DFT results

Re7La2 [R-3m]
functional: r2SCAN
cell volume V (hexagonal axes): 1016 Å³
number of formula units Z: 6
volume per atom: 18.81 Å³